Crystal & Symmetry & Case & Method & Remark & Vacancy-induced Δμ_tot [μ_B] \\
\hline
monoclinic Nb₆Ta₆Cu₁₃O₃₆ & C2/m & neutral O vacancy & r2SCAN & - & 0.02 \\
orthorhombic Sn₂InS₄ & Cmmm & neutral In vacancy & r2SCAN & - & 0.00 \\
tetragonal Cd₆Te₅S & P-42₁m & neutral Cd vacancy & r²SCAN+rVV10 & - & 0.00 \\
tetragonal Sn₂InAgBa & I4mm & neutral Sn vacancy & r²SCAN+rVV10 & - & 0.00 \\
orthorhombic Ir₂Mn & Immm & neutral Ir vacancy & r2SCAN & - & 0.60 \\
orthorhombic CdPt₆Sc₅ & Immm & neutral Pt vacancy & r2SCAN & - & 0.00 \\
Ba3AlN3 & P63/m & neutral N vacancy & r2SCAN & unsure & 0.00 \\
monoclinic SbPS₃ & P2₁/c & neutral Sb vacancy & r²SCAN+rVV10 & - & 1 \\
monoclinic Sb₈O₁₁ & Cm & neutral Sb vacancy & r²SCAN+rVV10 & - & 1 \\
orthorhombic RhNiSr₂ & Amm2 & neutral Sr vacancy & r2SCAN & - & 0.07 \\
double perovskite IrMgLa₂O₆ & - & neutral O vacancy & PBEsol & - & 0.12 \\
Mn2Co5Si12 & P4/mmm & neutral Mn vacancy & r2SCAN & - & 3.66 \\